DFT results

CuLi3Na2O4 (C2/m, #12) / r²SCAN / energy above the hull (EAH) 43 meV atom⁻¹ / E_coh 3.75 eV atom⁻¹ / crystallographic density D_x 2.96 g/cc
WGdB4 (Pbam, #55) / r²SCAN / energy above the hull (EAH) 0.0 meV atom⁻¹ / E_coh 6.73 eV atom⁻¹ / crystallographic density D_x 9.91 g/cc / formation energy with SOC -0.594 eV atom⁻¹
Na3DyTm2S6 (C2/m) / r²SCAN (remark: 4f levels left out) / energy above the hull (EAH) 0.0 meV atom⁻¹ / crystallographic density D_x 4.76 g/cc
CuCsBr2Cl (I4/mmm, #139) / r2SCAN+rVV10 / energy above the hull (EAH) 0.0 meV atom⁻¹ / E_coh 3.08 eV atom⁻¹ / crystallographic density D_x 4.60 g/cc
CsRbGeBr4 (I4mm) / r2SCAN+rVV10 / energy above the hull (EAH) 25 meV atom⁻¹ / E_coh 3.08 eV atom⁻¹ / crystallographic density D_x 3.93 g/cc
Co2V2O5(SeO3)2 (P21/m) / r2SCAN+U / energy above the hull (EAH) 0.0 meV atom⁻¹ / crystallographic density D_x 4.14 g/cc
BaCu4TiO17P4 (P4/nmm, #129) / r2SCAN+U / energy above the hull (EAH) 0.0 meV atom⁻¹ / crystallographic density D_x 4.18 g/cc
UPbF7 (P-1, #2) / r2SCAN+rVV10 / energy above the hull (EAH) 0.0 meV atom⁻¹ / E_coh 5.13 eV atom⁻¹ / crystallographic density D_x 7.38 g/cc / formation energy with SOC -3.405 eV atom⁻¹
Na2TlPaTe4 (P2/m) / r2SCAN+rVV10 / energy above the hull (EAH) 33 meV atom⁻¹ / E_coh 3.61 eV atom⁻¹ / crystallographic density D_x 6.22 g/cc / formation energy with SOC -0.917 eV atom⁻¹
Cs2KAsBr6 (Fm-3m) / r2SCAN+rVV10 / energy above the hull (EAH) 49 meV atom⁻¹ / E_coh 2.87 eV atom⁻¹ / crystallographic density D_x 3.88 g/cc
(NH4)2SrFe(CN)6·2H2O (C2/c, #15) / r2SCAN+rVV10 / energy above the hull (EAH) 127 meV atom⁻¹ / E_coh 4.59 eV atom⁻¹ / crystallographic density D_x 1.91 g/cc
Cu2BaCs2Cl6 (C2/m, #12) / r2SCAN+rVV10 / energy above the hull (EAH) 76 meV atom⁻¹ / E_coh 3.66 eV atom⁻¹ / crystallographic density D_x 3.54 g/cc
C22H16Cl2CuN8O8 (P-1, #2) / r2SCAN+rVV10 / energy above the hull (EAH) 538 meV atom⁻¹ / E_coh 4.83 eV atom⁻¹ / crystallographic density D_x 1.88 g/cc
HfBaBr6 (C2/m, #12) / r2SCAN+rVV10 / energy above the hull (EAH) 47 meV atom⁻¹ / E_coh 4.12 eV atom⁻¹ / crystallographic density D_x 4.89 g/cc / formation energy with SOC -1.889 eV atom⁻¹
MnLi2SiSe4 (Pmn2_1, #31) / r²SCAN / energy above the hull (EAH) 0.0 meV atom⁻¹ / E_coh 3.65 eV atom⁻¹ / crystallographic density D_x 3.67 g/cc
CrNaGe2O6 pyroxene / r2SCAN+U / energy above the hull (EAH) 0.0 meV atom⁻¹ / crystallographic density D_x 4.59 g/cc
Np2UNa3S6 (C2/m, #12) / r²SCAN / energy above the hull (EAH) 1 meV atom⁻¹ / E_coh 4.80 eV atom⁻¹ / crystallographic density D_x 5.59 g/cc / formation energy with SOC -1.803 eV atom⁻¹
Ti8O13 (R-3, #148) / r2SCAN+U / energy above the hull (EAH) 36 meV atom⁻¹ / crystallographic density D_x 3.88 g/cc
PuHCl4 (P-1, #2) / r2SCAN+rVV10 / energy above the hull (EAH) 53 meV atom⁻¹ / E_coh 3.72 eV atom⁻¹ / crystallographic density D_x 4.48 g/cc / formation energy with SOC -1.817 eV atom⁻¹
C8H3F2MnO5 (P2_1/c, #14) / r2SCAN+rVV10 / energy above the hull (EAH) 448 meV atom⁻¹ / E_coh 5.29 eV atom⁻¹ / crystallographic density D_x 1.94 g/cc
Sr4BaS5 (Immm, #71) / r2SCAN+rVV10 / energy above the hull (EAH) 14 meV atom⁻¹ / E_coh 5.01 eV atom⁻¹ / crystallographic density D_x 3.80 g/cc
USr2P3 (C2/m, #12) / r2SCAN+rVV10 / energy above the hull (EAH) 0.0 meV atom⁻¹ / E_coh 4.74 eV atom⁻¹ / crystallographic density D_x 5.30 g/cc / formation energy with SOC -1.331 eV atom⁻¹
TaSn2Na3Se6 (C2/m, #12) / r2SCAN+rVV10 / energy above the hull (EAH) 0.0 meV atom⁻¹ / E_coh 3.85 eV atom⁻¹ / crystallographic density D_x 5.46 g/cc / formation energy with SOC -0.936 eV atom⁻¹
CsTl3F6 (P21/c) / r²SCAN / energy above the hull (EAH) 17 meV atom⁻¹ / E_coh 3.42 eV atom⁻¹ / crystallographic density D_x 6.61 g/cc / formation energy with SOC -2.146 eV atom⁻¹